First-principles data

Within r2SCAN, Hf2CSn MAX phase (+6.75% shear, axes [1-100] and [0001]) is found to have a lowest optical-branch frequency at the BZ center (negative for an imaginary mode) of 41.38 cm-1.

Within PBEsol, rhombohedral InGa5P6 in R3, No. 146 is found to have a lowest optical-branch frequency at the BZ center (negative for an imaginary mode) of 67.71 cm-1.

tetragonal B2AsN in P-4m2, No. 115 was studied in PBEsol, where its lowest optical-branch frequency at the BZ center (negative for an imaginary mode) equals 308.3 cm-1.

monoclinic Sr2TiSnO6 in C2/m, No. 12 was studied in r²SCAN+D3(BJ)-ATM, where its lowest optical-branch frequency at the BZ center (negative for an imaginary mode) equals 51.65 cm-1, its one-third of the trace of the high-frequency dielectric tensor equals 4.530 and its static refractive index n(0) averaged over directions equals 2.128.